Calculated properties

We ran r²SCAN on NbW₄ intermetallic (space group C2/m) and found that its conventional cell volume (10 atoms) is 162.4 Å³ and its volume per atom is 16.24 Å³.